DFT results

We ran PBEsol+SOC on hexagonal LaPdPb (space group P-62m, No. 189) and found that its energy below which phonons contribute half of the electrical resistivity at 77 K is 9.1 meV.
We ran r2SCAN meta-GGA on hexagonal CaZn2 (space group P63/mmc, No. 194) and found that its energy below which phonons contribute half of the electrical resistivity at 77 K is 13 meV.